Crystal	Space group	System	Theory	Remark	Result
Ba2P7Br	P21/m, monoclinic	(100) surface plane, outermost layer Br, subsurface Ba and 2 P, from the bulk band edges	r2SCAN+rVV10	-	surface electron affinity 3.42 eV
Ca2Pt3Au4	Fmmm, orthorhombic	-	r2SCAN	-	average net Bader charge per Ca atom 1.46 e; average net Bader charge per Pt atom -0.47 e; average net Bader charge per Au atom -0.38 e
SrMgPdZn2	Imm2, orthorhombic	-	r2SCAN	-	electric field gradient Vzz at Sr 3.99 ×10²¹ V/m²; (Vxx − Vyy)/Vzz at the Sr site 0.30; size of the Sr NMR quadrupolar coupling CQ 29.4 MHz; maximum strontium nuclear quadrupole resonance (NQR) frequency 4.87 MHz; electric field gradient Vzz at Mg -0.49 ×10²¹ V/m²; (Vxx − Vyy)/Vzz at the Mg site 0.96
C10H8F3NO3S	P21, monoclinic	-	r2SCAN+rVV10	-	distance between the nearest carbon and hydrogen atoms 1.08 Å; distance between the nearest carbon and oxygen atoms 1.21 Å; distance between the nearest carbon and fluorine atoms 1.32 Å; dNN(C–C) 1.39 Å; distance between the nearest carbon and nitrogen atoms 1.39 Å; distance between the nearest oxygen and sulfur atoms 1.47 Å
RuIr2Cu	P4/mmm, tetragonal	-	LDA	-	electronic density of states near the Fermi level (within about 0.2 eV) 0.746 states/eV per atom; average vF 5.134 10⁵ m/s
VNi3Rh	Cm, monoclinic	-	r2SCAN	-	electric field gradient Vzz at V -0.70 ×10²¹ V/m²; (Vxx − Vyy)/Vzz at the V site 0.60; size of the V NMR quadrupolar coupling CQ 0.883 MHz; maximum vanadium nuclear quadrupole resonance (NQR) frequency 0.182 MHz; electric field gradient Vzz at Rh -4.70 ×10²¹ V/m²; (Vxx − Vyy)/Vzz at the Rh site 0.28
Hf2Ni2InSb	I-42d, tetragonal	-	r2SCAN	-	second-order elastic constant C11 259 GPa; second-order elastic constant C12 74.6 GPa; second-order elastic constant C13 75.4 GPa; second-order elastic constant C33 255 GPa; second-order elastic constant C44 77.3 GPa; second-order elastic constant C66 77.5 GPa
MnO(SeO4)	C2/c, monoclinic	-	r2SCAN+U	without LO-TO splitting	maximum zone-center phonon frequency (no LO-TO splitting) 906 1/cm
Ag5VS4Br2	Amm2, orthorhombic	-	r2SCAN	-	hole effective mass along b 0.33 m_0; effective hole mass parallel to a 1.7 m_0; hole mass parallel to the c-axis 2.9 m_0
Ni2PtSn	Fm-3m, cubic	-	r2SCAN	-	number of 5p electrons per tin atom in filled states 3.0; mean energy of the filled tin 5p states measured from the Fermi level -4.60 eV
YMg5In6	Immm	-	r2SCAN	-	second-order elastic constant C11 87.0 GPa; second-order elastic constant C12 37.1 GPa; second-order elastic constant C13 26.6 GPa; second-order elastic constant C22 73.8 GPa; second-order elastic constant C23 42.8 GPa; second-order elastic constant C33 79.4 GPa
Fe7Co2	P-3m1	-	r2SCAN	-	bulk modulus B0 195 GPa
4H-SiC–Mg0.5Y0.5O1.07N0.12 interface	-	-	r2SCAN with hybrid band edges	a learned potential made the glass	VBO (barrier for holes from 4H-SiC into Mg0.5Y0.5O1.07N0.12) 1.37 eV
BaMg3Zn2	P6/mmm, hexagonal	-	r2SCAN	-	absorption cross section per particle volume (C_abs/V) for a small sphere immersed in water, 400 to 700 nm 20 μm²/μm³; absorption cross section per particle volume (C_abs/V) for a small sphere immersed in water, 700 to 1350 nm 3.2 μm²/μm³
HfSe	P63/mmc	-	r2SCAN	doubtful	average vF 4.632 10⁵ m/s
KCo2RhCl8	R-3, rhombohedral	-	HSE06	-	max abs(m) in Co atomic spheres 2.56 Bohr magnetons
VRh2	Pnma, orthorhombic	-	r2SCAN	-	L* value 84; redness (a*) 0.00; CIELAB b* -2; C*ab 2
BaSrZn2O2Se2	P3m1, trigonal	-	r2SCAN	-	frequency of the most intense Raman mode 69 1/cm; percentage of the total Raman spectral area in the strongest line 24; Raman scattering efficiency of the most intense mode 100 ×10⁻⁹ per cm per sr; sum of the scattering efficiencies of all Raman lines 420 ×10⁻⁹ per cm per sr; Tr(ε∞)/3 4.88
Cu2Au4ZnIn	R-3m, rhombohedral	-	r2SCAN	-	number of 3d electrons per copper atom in filled states 9.8; mean energy of the filled copper 3d states measured from the Fermi level -2.61 eV; number of 5d electrons per gold atom in filled states 9.7; mean energy of the filled gold 5d states measured from the Fermi level -5.02 eV; number of 3d electrons per zinc atom in filled states 10; mean energy of the filled zinc 3d states measured from the Fermi level -7.82 eV
V3Co2Pt	P4/mmm, tetragonal	-	PBEsol	-	electronic density of states near the Fermi level (within about 0.2 eV) 1.091 states/eV per atom; single-crystal elastic constant C11 460.7 GPa; single-crystal elastic constant C12 129.7 GPa; single-crystal elastic constant C13 183.3 GPa; single-crystal elastic constant C44 133.6 GPa
CdGaSbTe	R3m, rhombohedral	-	r2SCAN	-	formation enthalpy -0.36 eV atom⁻¹
Y2NbIr4Si3	P-4m2, tetragonal	-	r2SCAN	-	formation enthalpy -1.06 eV atom⁻¹
Li2EuGeSe4	I-42m, tetragonal	-	r2SCAN	-	size of the Eu NMR quadrupolar coupling CQ 42.2 MHz; maximum europium nuclear quadrupole resonance (NQR) frequency 12.7 MHz; electric field gradient Vzz at Ge 0.74 ×10²¹ V/m²; (Vxx − Vyy)/Vzz at the Ge site 0.00; size of the Ge NMR quadrupolar coupling CQ 3.49 MHz; maximum germanium nuclear quadrupole resonance (NQR) frequency 0.582 MHz
Pd3Ag8	C2/m, monoclinic	-	r2SCAN	-	absorption cross section per particle volume (C_abs/V) for a small sphere immersed in water, 400 to 700 nm 28 μm²/μm³; absorption cross section per particle volume (C_abs/V) for a small sphere immersed in water, 700 to 1350 nm 5.2 μm²/μm³